Crystal & Symmetry & Functional & Remark & Result \\
\hline
orthorhombic WTiO$_{4}$ & Imm2 & HSE06 & - & cell volume (Z = 2) 188.3 Å³ \\
rhombohedral Sm$_{2}$O$_{3}$ (samarium sesquioxide) & R$\bar{3}$c & r2SCAN & - & cell volume (hexagonal axes) 476.7 Å³; number of formula units Z 6 \\
tetragonal Ga$_{2}$Sn$_{3}$ & I4/mmm & r2SCAN & - & cell volume 236.7 Å³; number of atoms in the cell 10 \\
triclinic SnS$_{3}$ & P1 & r2SCAN+rVV10 & - & cell volume 1904 Å³; number of formula units Z 20 \\
tetragonal Pb$_{2}$CaNAs & P4/mmm & PBEsol & - & cell volume 113.2 Å³; number of atoms in the cell 5 \\
rock salt niobium(III) nitride & - & r2SCAN+rVV10 & - & cell volume (8 atoms) 85.36 Å³ \\
tetragonal Ba$_{2}$HfMnO$_{6}$ & P4/mmm & PET-OMat-S (machine-learned potential) & not the ground state & cell volume (10 atoms) 139.1 Å³ \\
Ga2TeSe & P-6m2 & PET-OMAD-S+D3(BJ) (machine-learned potential) & - & cell volume 202.3 Å³; number of atoms in the cell 8; volume per atom 25.29 Å³ \\